Formula & Symmetry & System & Theory & Result & experimental value \\
\hline
rock-salt strontium telluride & - & gap: own, wavelength: 450, thickness: 500 & r²SCAN & calculated blueshift of the optical absorption onset from the electronic band gap 0.74 eV; calculated E$_{P}$ at the smallest direct gap 4.77 eV; index of refraction at 450 nm 2.89; birefringence value (Δn) at λ = 450 nm 0.000 & refractive index = 2.41 (at 589 nm) \\
SrTa$_{2}$N$_{4}$ & P2/c & - & HSE & calculated electronic band gap 2.29 eV & - \\
Hg3CdCl4 & C2/m & - & r²SCAN+D4 & magnetic moment per atom 0.00 Bohr magnetons per atom & - \\
Ra2PbBi2 & Immm & - & isotropic Eliashberg theory in PBEsol & superconducting critical temperature T$_{c}$ from the isotropic Eliashberg equations 2.8 K & - \\